DFT results

Si4VW in P4/mmm, #123 was studied in PET-OMAD-S (machine-learned potential), where its lowest optical phonon at the zone centre (negative if imaginary) equals 172.7 cm⁻¹.

A P-on-Se substitution (P(Se)) in ordered Zr0.5Ti0.5S1.5Se0.5 in P3m1, #156 (1 in 4) was studied in rev-vdW-DF2 (remark: doubtful), where its substitution energy equals 1.68 eV.

ReZn4 in I4/m, #87 was studied in DFT (PBEsol), where its volume equals 13.8 Å³ per atom.

Within hybrid DFT (HSE06), Bi2Ge7Te10 in R3m is found to have a computed least direct gap of 0.36 eV.